According to AMSET without the carriers' screening of phonons (r²SCAN's bands fitted to HSE06's, with spin-orbit coupling), mercury sulfide (HgS) in C2/c, No. 15 (temperature: 600, bands: hse06, carriers: electrons, doping: 19) has a Seebeck coefficient with 10¹⁹ electrons per cm³ at 600 K by AMSET of -374 μV/K, a peak power factor with electrons at 600 K by AMSET of 8.8 μW/(cm K²), a peak power factor with electrons at 600 K by AMSET along the best axis of 14.4 μW/(cm K²), a ratio of the best axis's peak power factor with electrons at 600 K by AMSET to the worst axis's at that doping of 3.5 and a peak figure of merit with electrons at 600 K for an assumed lattice of 0.33.
At the AMSET without the carriers' screening of phonons (r²SCAN's bands fitted to HSE06's, with spin-orbit coupling) level, Bi4CuRh4SnIr3Te3Se8 in R3, No. 146 (temperature: 600, bands: hse06, carriers: electrons, doping: 19) shows a Seebeck coefficient with 10¹⁹ electrons per cm³ at 600 K by AMSET of -353 μV/K, a peak power factor with electrons at 600 K by AMSET of 36.3 μW/(cm K²), a peak power factor with electrons at 600 K by AMSET along the best axis of 39.1 μW/(cm K²), a ratio of the best axis's peak power factor with electrons at 600 K by AMSET to the worst axis's at that doping of 1.3 and a peak figure of merit with electrons at 600 K for an assumed lattice of 0.93.
According to AMSET without the carriers' screening of phonons (r²SCAN's bands fitted to HSE06's, with spin-orbit coupling), Cd4Sb4AsP3 in C2, No. 5 (temperature: 600, bands: hse06, carriers: electrons, doping: 19) has a Seebeck coefficient with 10¹⁹ electrons per cm³ at 600 K by AMSET of -397 μV/K, a peak power factor with electrons at 600 K by AMSET of 34.2 μW/(cm K²), a peak power factor with electrons at 600 K by AMSET along the best axis of 47.1 μW/(cm K²), a ratio of the best axis's peak power factor with electrons at 600 K by AMSET to the worst axis's at that doping of 5.3 and a peak figure of merit with electrons at 600 K for an assumed lattice of 0.85.